{"formula": "UIrGa5", "sg": "P4/mmm", "xc": "DFT-r2SCAN", "states at Fermi level with spin-orbit coupling [per eV per atom]": 0.15}
{"formula": "La2ScHfP4", "sg": "P2/m", "xc": "DFT-r2SCAN", "states at Fermi level with spin-orbit coupling [per eV per atom]": 0.22, "cohesive energy with spin-orbit coupling [eV/atom]": 5.57}
{"formula": "Ca2IrPt3Ge4", "sg": "P-4m2", "xc": "DFT-r2SCAN", "states at Fermi level with spin-orbit coupling [per eV per atom]": 0.32}
{"formula": "Rb4PdSbCl12", "sg": "P4/mmm", "xc": "r²SCAN+rVV10", "states at Fermi level with spin-orbit coupling [per eV per atom]": 0.23}